## MnSnN2 (C2/m)
PBE results
unit cell volume: 95.23 Å³
number of formula units Z: 2

## Zn$_{2}$Hg$_{2}$Se$_{3}$S (C2)
PET-OMAD-S (machine-learned potential) results
unit cell volume: 390.6 Å³
number of formula units Z: 2
volume per atom: 24.42 Å³

## α-RuI$_{3}$ (R-3)
r²SCAN+rVV10 results
unit cell volume (hexagonal axes, 24 atoms): 765.7 Å³

## Sr2Mg12Mn4Rh9Pd8 (P-3m1)
r²SCAN+rVV10 results
unit cell volume (35 atoms): 584.9 Å³

## CrCuO$_{4}$ (Cmcm)
PBEsol results
unit cell volume: 276.0 Å³
number of formula units Z: 4

## SnGe$_{3}$ (P3m1)
optB88-vdW results
unit cell volume: 109.0 Å³
number of formula units Z: 1

## LuPSe4 (P-1)
r²SCAN+rVV10 results
unit cell volume (Z = 2): 315.1 Å³
volume per atom: 26.26 Å³

## Pd2PtSn4 (C2/m)
MACE-MPA-0 (machine-learned potential) results
unit cell volume: 309.2 Å³
number of atoms in the cell: 14